DFT results

Formula, Space group, Theory, Remark, Alloy formation enthalpy from the F-43m parent compounds NiZnAs and PdZnAs [meV atom⁻¹]
As4NiPd3Zn4, P-43m, LAK, doubtful: it includes the strain energy of another functional's geometry, -12.31